Calculated properties

## KHgZnF6 in P-31c
r2SCAN results
3p orbital population per K atom (occupied states): 6.0
centre of gravity of the occupied K 3p states with respect to the Fermi energy: -10.07 eV
5d orbital population per Hg atom (occupied states): 9.7
centre of gravity of the occupied Hg 5d states with respect to the Fermi energy: -4.74 eV
3d orbital population per Zn atom (occupied states): 9.9
centre of gravity of the occupied Zn 3d states with respect to the Fermi energy: -3.54 eV

## La3RuBr3 in I4132
r²SCAN+rVV10 results
5d orbital population per La atom (occupied states): 1.9
centre of gravity of the occupied La 5d states with respect to the Fermi energy: -2.47 eV
4f orbital population per La atom (occupied states): 0.2
centre of gravity of the occupied La 4f states with respect to the Fermi energy: -2.19 eV
4d orbital population per Ru atom (occupied states): 7.4
centre of gravity of the occupied Ru 4d states with respect to the Fermi energy: -2.02 eV

## ordered MgIn0.5Ga2.5 in Pbam
r2SCAN results
4p orbital population per Ga atom (occupied states): 2.2
centre of gravity of the occupied Ga 4p states with respect to the Fermi energy: -3.80 eV

## Y3Se2 in R-3m
r²SCAN+rVV10 results
4d orbital population per Y atom (occupied states): 2.1
centre of gravity of the occupied Y 4d states with respect to the Fermi energy: -2.69 eV
4p orbital population per Se atom (occupied states): 4.6
centre of gravity of the occupied Se 4p states with respect to the Fermi energy: -5.10 eV

## Y3Pd4Sn in Pm
r2SCAN results
4d orbital population per Y atom (occupied states): 1.9
centre of gravity of the occupied Y 4d states with respect to the Fermi energy: -2.42 eV
4d orbital population per Pd atom (occupied states): 9.3
centre of gravity of the occupied Pd 4d states with respect to the Fermi energy: -3.40 eV
5s orbital population per Sn atom (occupied states): 1.4
centre of gravity of the occupied Sn 5s states with respect to the Fermi energy: -7.79 eV

## La2AgSi in Amm2
r2SCAN results
5d orbital population per La atom (occupied states): 2.1
centre of gravity of the occupied La 5d states with respect to the Fermi energy: -1.69 eV
4f orbital population per La atom (occupied states): 0.1
centre of gravity of the occupied La 4f states with respect to the Fermi energy: -1.28 eV
4d orbital population per Ag atom (occupied states): 9.7
centre of gravity of the occupied Ag 4d states with respect to the Fermi energy: -5.31 eV

## Sc6PdGa3 in P21/m
r2SCAN results
3d orbital population per Sc atom (occupied states): 1.8
centre of gravity of the occupied Sc 3d states with respect to the Fermi energy: -1.60 eV
4d orbital population per Pd atom (occupied states): 9.2
centre of gravity of the occupied Pd 4d states with respect to the Fermi energy: -3.68 eV
4s orbital population per Ga atom (occupied states): 1.3
centre of gravity of the occupied Ga 4s states with respect to the Fermi energy: -6.50 eV

## Hf4Ru5In in P4/mmm
r2SCAN results
5p orbital population per In atom (occupied states): 2.1
centre of gravity of the occupied In 5p states with respect to the Fermi energy: -3.44 eV

## C17H17FO2 in P-1
r²SCAN+rVV10 results
2p orbital population per C atom (occupied states): 2.8
mean energy of the filled carbon 2p states measured from the valence band edge: -4.67 eV
1s orbital population per H atom (occupied states): 0.7
mean energy of the filled hydrogen 1s states measured from the valence band edge: -5.02 eV
2p orbital population per O atom (occupied states): 4.6
mean energy of the filled oxygen 2p states measured from the valence band edge: -3.59 eV

## Cs2SnP4O13 in P-1
r2SCAN results
3p orbital population per P atom (occupied states): 1.1
mean energy of the filled phosphorus 3p states measured from the valence band edge: -5.41 eV
2p orbital population per O atom (occupied states): 5.0
mean energy of the filled oxygen 2p states measured from the valence band edge: -2.77 eV

## Lu2Ir2O7 in Fd-3m
r2SCAN results
2p orbital population per O atom (occupied states): 4.9
centre of gravity of the occupied O 2p states with respect to the Fermi energy: -4.55 eV

## Ti2Pt2GaBi in I-42d
r2SCAN results
3d orbital population per Ti atom (occupied states): 2.8
mean energy of the filled titanium 3d states measured from the valence band edge: -1.75 eV
5d orbital population per Pt atom (occupied states): 8.9
mean energy of the filled platinum 5d states measured from the valence band edge: -3.98 eV
4s orbital population per Ga atom (occupied states): 1.3
mean energy of the filled gallium 4s states measured from the valence band edge: -6.45 eV

## C4H16Cl4N2O2Pd in P21/c
r²SCAN+rVV10 results
2p orbital population per C atom (occupied states): 2.9
mean energy of the filled carbon 2p states measured from the valence band edge: -5.66 eV
2p orbital population per O atom (occupied states): 5.0
mean energy of the filled oxygen 2p states measured from the valence band edge: -4.38 eV
3p orbital population per Cl atom (occupied states): 5.5
mean energy of the filled chlorine 3p states measured from the valence band edge: -2.10 eV

## Ba2PdPt4Ga3 in P-4m2
r2SCAN results
4s orbital population per Ga atom (occupied states): 1.4
centre of gravity of the occupied Ga 4s states with respect to the Fermi energy: -6.58 eV
4p orbital population per Ga atom (occupied states): 2.2
centre of gravity of the occupied Ga 4p states with respect to the Fermi energy: -3.36 eV

## AgFeF4 in Cmcm
r²SCAN+U results
4d orbital population per Ag atom (occupied states): 10
mean energy of the filled silver 4d states measured from the valence band edge: -0.67 eV
3d orbital population per Fe atom (occupied states): 5.5
mean energy of the filled iron 3d states measured from the valence band edge: -6.82 eV
2p orbital population per F atom (occupied states): 5.7
mean energy of the filled fluorine 2p states measured from the valence band edge: -4.17 eV

## KCmSiS4 in P21
r²SCAN+rVV10 results
3p orbital population per K atom (occupied states): 6.0
mean energy of the filled potassium 3p states measured from the valence band edge: -12.76 eV
per-atom curium 6d orbital population (occupied states): 1.8
per-atom curium 5f orbital population (occupied states): 7.1
centroid of the occupied Cm 5f PDOS (VBM set to zero): -2.13 eV
3p orbital population per Si atom (occupied states): 2.2

## BaAgAsSe3 in C2/m
r²SCAN+rVV10 results
4p orbital population per As atom (occupied states): 3.0
4p orbital population per Se atom (occupied states): 4.8
mean energy of the filled selenium 4p states measured from the valence band edge: -2.58 eV

## CsAgZn2Cl6 in C2/c
r²SCAN+rVV10 results
5p orbital population per Cs atom (occupied states): 6.0
mean energy of the filled cesium 5p states measured from the valence band edge: -6.90 eV
4d orbital population per Ag atom (occupied states): 9.9
mean energy of the filled silver 4d states measured from the valence band edge: -1.54 eV
3d orbital population per Zn atom (occupied states): 10
mean energy of the filled zinc 3d states measured from the valence band edge: -6.02 eV

## C4H10N8O6Sr in P-1
r²SCAN+rVV10 results
1s orbital population per H atom (occupied states): 0.4
mean energy of the filled hydrogen 1s states measured from the valence band edge: -7.55 eV

## Au3(AsF6)2F6 in P21/c
r²SCAN+rVV10 results
5d orbital population per Au atom (occupied states): 8.8
mean energy of the filled gold 5d states measured from the valence band edge: -2.83 eV
4s orbital population per As atom (occupied states): 0.6
mean energy of the filled arsenic 4s states measured from the valence band edge: -10.07 eV
4p orbital population per As atom (occupied states): 0.9
mean energy of the filled arsenic 4p states measured from the valence band edge: -6.16 eV

## La8CoRh2Ir in P2/m
r2SCAN results
5d orbital population per La atom (occupied states): 2.1
centre of gravity of the occupied La 5d states with respect to the Fermi energy: -1.86 eV
4f orbital population per La atom (occupied states): 0.2
centre of gravity of the occupied La 4f states with respect to the Fermi energy: -2.04 eV
3d orbital population per Co atom (occupied states): 8.0
centre of gravity of the occupied Co 3d states with respect to the Fermi energy: -1.72 eV

## Fe2V(PO4)3 in C2/c
r²SCAN+U results
3d orbital population per Fe atom (occupied states): 5.6
mean energy of the filled iron 3d states measured from the valence band edge: -5.92 eV
3d orbital population per V atom (occupied states): 3.0
mean energy of the filled vanadium 3d states measured from the valence band edge: -1.85 eV
3p orbital population per P atom (occupied states): 1.0
mean energy of the filled phosphorus 3p states measured from the valence band edge: -5.61 eV

## Ta4GeC2N in P-6m2
r2SCAN results
5d orbital population per Ta atom (occupied states): 3.5
centre of gravity of the occupied Ta 5d states with respect to the Fermi energy: -4.09 eV
4s orbital population per Ge atom (occupied states): 1.4
centre of gravity of the occupied Ge 4s states with respect to the Fermi energy: -9.45 eV
4p orbital population per Ge atom (occupied states): 2.8
centre of gravity of the occupied Ge 4p states with respect to the Fermi energy: -3.75 eV

## NbMnFeGe in F-43m
r2SCAN results
4d orbital population per Nb atom (occupied states): 4.5
centre of gravity of the occupied Nb 4d states with respect to the Fermi energy: -2.73 eV
3d orbital population per Mn atom (occupied states): 5.9
centre of gravity of the occupied Mn 3d states with respect to the Fermi energy: -1.98 eV
3d orbital population per Fe atom (occupied states): 6.9
centre of gravity of the occupied Fe 3d states with respect to the Fermi energy: -2.31 eV